DFT results

MoCr2Al (space group Fm-3m) | PBEsol+DMFT | Sommerfeld coefficient γ 32.736 mJ/(mol K²)
Rb2WO4 (rubidium tungstate) (space group C2/m, monoclinic) | DFT-r2SCAN | constant-volume heat capacity at 50 K 62.3 J/(mol K) | constant-volume heat capacity at 100 K 95.9 J/(mol K) | constant-volume heat capacity at 200 K 126.0 J/(mol K) | constant-volume heat capacity at 298 K 141.4 J/(mol K) | constant-volume heat capacity at 600 K 162.4 J/(mol K) | constant-volume heat capacity at 1000 K 169.4 J/(mol K)
VCo2Pb (space group I4/mmm, tetragonal), same cell size and shape as VCo2Ge | PBEsol+DMFT | Sommerfeld coefficient γ 29.192 mJ/(mol K²)
AgCuNiF6 (space group P-31c, trigonal) | r2SCAN+U | 50 K vibrational entropy 21.6 J/(mol K) | 100 K vibrational entropy 67.5 J/(mol K) | 200 K vibrational entropy 159.3 J/(mol K) | 298 K vibrational entropy 231.3 J/(mol K) | 600 K vibrational entropy 376.2 J/(mol K) | 1000 K vibrational entropy 487.8 J/(mol K)
Sc2CoAgC (space group P4/mmm) | DFT-r2SCAN | energy above the convex hull 16 meV/atom | cohesive energy 5.06 eV per atom | electronic DOS g(EF) 0.35 per eV per atom | band value of the electronic specific heat coefficient 4.15 mJ/(mol K²) | density ρ 5.80 g/cm^3
Mn4SiC2As (space group P-6m2) | PBEsol+DMFT (remark: not the ground state) | Sommerfeld coefficient γ 94.72 mJ/(mol K²)
CaPd8Cu4 (space group I4/mmm, tetragonal) | DFT-r2SCAN | energy above the convex hull 6 meV/atom | cohesive energy 4.13 eV per atom | electronic DOS g(EF) 0.65 per eV per atom | band value of the electronic specific heat coefficient 19.8 mJ/(mol K²) | density ρ 9.79 g/cm^3
TiC (space group I4/mmm) | PBEsol+DMFT | Sommerfeld coefficient γ 0.680 mJ/(mol K²); vs measured: TiC (B1 (NaCl type), Fm-3m): Sommerfeld coefficient 0.51 mJ/(mol K²)